Simulation summary

ZrCu2Al2 (I4/mmm); r2SCAN meta-GGA; plasma frequency 5.20 eV; v_F,rms 5.91 ×10⁵ m/s; interconnect figure of merit ρλ 11.4 ×10⁻¹⁶ Ω m²; lowest plasma frequency ω_p 4.66 eV; maximum Drude plasma frequency 5.45 eV; resistivity × MFP along the best axis 11.0 ×10⁻¹⁶ Ω m²